Simulation summary

GGA-PBEsol gives CsVN2 [Fd-3m] a unit-cell volume (Z = 8) of 569.3 Å³ and a volume per atom of 17.79 Å³.
r²SCAN+D3(BJ) gives tellurium [P21] a unit cell volume (4 atoms) of 147.4 Å³ and a volume per atom of 36.86 Å³.
GGA-PBEsol predicts that 15R-ZnS [R3m] has a unit cell volume (hexagonal axes, Z = 15) of 576.7 Å³.
WC predicts that Cd2SO [Pmc21] has a volume of the conventional unit cell (Z = 2) of 160.6 Å³.
GGA-PBEsol gives K2SBr6 [Fm-3m] a conventional cell volume (36 atoms) of 1056 Å³.
r²SCAN gives Co2P [Fm-3m] a cell volume (12 atoms) of 133.1 Å³.
r²SCAN predicts that WFeB2 [Pnma] has a conventional cell volume (Z = 4) of 147.8 Å³.
GGA-PBE gives GaAlS3 [R-3] a unit cell volume (hexagonal axes) of 543.7 Å³ and a number of formula units Z of 6.